Computed values

When TiTaVIr [Pmmm] is calculated with r2SCAN meta-GGA, the electrons per atom (filled shells, Ti 3d) is 2.9, the band centre from the Fermi level (filled shells, Ti 3d) is -2.14 eV, the electrons per atom (filled shells, Ta 5d) is 4.1, the band centre from the Fermi level (filled shells, Ta 5d) is -2.66 eV, the electrons per atom (filled shells, V 3d) is 4.0 and the band centre from the Fermi level (filled shells, V 3d) is -1.33 eV.

When BaSrNiO4 [I4mm] is calculated with r²SCAN+U, the electrons per atom (filled shells, Ba 5p) is 5.9, the band centre from the Fermi level (filled shells, Ba 5p) is -10.15 eV, the electrons per atom (filled shells, Ni 3d) is 8.0, the band centre from the Fermi level (filled shells, Ni 3d) is -3.55 eV, the electrons per atom (filled shells, O 2p) is 5.1 and the band centre from the Fermi level (filled shells, O 2p) is -1.79 eV.

When UC10O2N2H10Cl4 [P-1] is calculated with r²SCAN+rVV10, the electrons per atom (filled shells, U 5f) is 2.7, the band centre from the valence band top (filled shells, U 5f) is -1.51 eV, the electrons per atom (filled shells, C 2p) is 2.7, the band centre from the valence band top (filled shells, C 2p) is -4.88 eV, the electrons per atom (filled shells, O 2p) is 4.3 and the band centre from the valence band top (filled shells, O 2p) is -2.40 eV.

We ran r2SCAN meta-GGA on Au2GeSb [#59] and found that its electrons per atom (filled shells, Sb 5s) is 1.9, its band centre from the Fermi level (filled shells, Sb 5s) is -9.30 eV, its electrons per atom (filled shells, Sb 5p) is 3.3 and its band centre from the Fermi level (filled shells, Sb 5p) is -3.54 eV.

We ran r2SCAN meta-GGA on Y4Pd6Pt7 [#229] and found that its electrons per atom (filled shells, Y 4d) is 1.9, its band centre from the Fermi level (filled shells, Y 4d) is -3.07 eV, its electrons per atom (filled shells, Pd 4d) is 9.3, its band centre from the Fermi level (filled shells, Pd 4d) is -2.94 eV, its electrons per atom (filled shells, Pt 5d) is 9.1 and its band centre from the Fermi level (filled shells, Pt 5d) is -3.04 eV.

We ran r²SCAN+rVV10 on K3IBrCl [#11] and found that its electrons per atom (filled shells, Cl 3p) is 5.8 and its band centre from the valence band top (filled shells, Cl 3p) is -1.11 eV.

We ran r2SCAN meta-GGA on La3ZrIn12 [#123] and found that its electrons per atom (filled shells, La 5d) is 2.5, its band centre from the Fermi level (filled shells, La 5d) is -2.11 eV, its electrons per atom (filled shells, La 4f) is 0.1, its band centre from the Fermi level (filled shells, La 4f) is -1.11 eV, its electrons per atom (filled shells, Zr 4d) is 3.2 and its band centre from the Fermi level (filled shells, Zr 4d) is -1.90 eV.

We ran r²SCAN+rVV10 on Gd(SH)2Cl [#11] and found that its electrons per atom (filled shells, Gd 5d) is 1.7, its electrons per atom (filled shells, Gd 4f) is 7.1, its band centre from the valence band top (filled shells, Gd 4f) is -4.46 eV, its electrons per atom (filled shells, H 1s) is 0.5, its band centre from the valence band top (filled shells, H 1s) is -4.90 eV and its electrons per atom (filled shells, S 3p) is 4.6.

When KNd(SO4)2 [#14] is calculated with r2SCAN meta-GGA, the electrons per atom (filled shells, K 3p) is 6.0, the band centre from the valence band top (filled shells, K 3p) is -10.51 eV, the electrons per atom (filled shells, Nd 5d) is 1.1, the band centre from the valence band top (filled shells, Nd 5d) is -3.92 eV, the electrons per atom (filled shells, S 3p) is 1.2 and the band centre from the valence band top (filled shells, S 3p) is -6.04 eV.

We ran r2SCAN meta-GGA on CuCo3Sn2S8 [Imm2] and found that its electrons per atom (filled shells, Sn 5p) is 2.0, its electrons per atom (filled shells, S 3p) is 4.6 and its band centre from the Fermi level (filled shells, S 3p) is -4.02 eV.

When VNi4Pt [F-43m] is calculated with r2SCAN meta-GGA, the electrons per atom (filled shells, V 3d) is 3.9, the band centre from the Fermi level (filled shells, V 3d) is -2.22 eV, the electrons per atom (filled shells, Ni 3d) is 8.8, the band centre from the Fermi level (filled shells, Ni 3d) is -2.24 eV, the electrons per atom (filled shells, Pt 5d) is 9.0 and the band centre from the Fermi level (filled shells, Pt 5d) is -3.74 eV.

We ran r2SCAN meta-GGA on HfTa5C6 [C2/m] and found that its electrons per atom (filled shells, Hf 5d) is 2.9, its electrons per atom (filled shells, Ta 5d) is 3.7, its electrons per atom (filled shells, C 2p) is 3.4 and its band centre from the Fermi level (filled shells, C 2p) is -4.78 eV.

When Tb3Pd7P4 [#12] is calculated with r2SCAN meta-GGA, the electrons per atom (filled shells, Tb 5d) is 2.2, the band centre from the Fermi level (filled shells, Tb 5d) is -3.14 eV, the electrons per atom (filled shells, Pd 4d) is 9.2, the band centre from the Fermi level (filled shells, Pd 4d) is -3.47 eV, the electrons per atom (filled shells, P 3p) is 3.7 and the band centre from the Fermi level (filled shells, P 3p) is -4.14 eV.

We ran r²SCAN+U on BaAg2PuCl8 [P-1] and found that its electrons per atom (filled shells, Ag 4d) is 9.9, its band centre from the valence band top (filled shells, Ag 4d) is -1.97 eV, its electrons per atom (filled shells, Ba 5p) is 6.0, its band centre from the valence band top (filled shells, Ba 5p) is -12.03 eV, its electrons per atom (filled shells, Pu 6d) is 2.2 and its electrons per atom (filled shells, Pu 5f) is 4.9.

We ran r²SCAN+U on Ba3SrFe2O9 [#164] and found that its electrons per atom (filled shells, Ba 5p) is 5.9, its band centre from the valence band top (filled shells, Ba 5p) is -10.55 eV, its electrons per atom (filled shells, Fe 3d) is 5.6, its band centre from the valence band top (filled shells, Fe 3d) is -5.53 eV, its electrons per atom (filled shells, O 2p) is 5.1 and its band centre from the valence band top (filled shells, O 2p) is -2.03 eV.

When NaInGe2O6 pyroxene is calculated with r2SCAN meta-GGA, the electrons per atom (filled shells, In 5s) is 0.5, the band centre from the valence band top (filled shells, In 5s) is -4.87 eV, the electrons per atom (filled shells, In 5p) is 0.7, the band centre from the valence band top (filled shells, In 5p) is -3.09 eV, the electrons per atom (filled shells, Ge 4s) is 0.5 and the band centre from the valence band top (filled shells, Ge 4s) is -7.01 eV.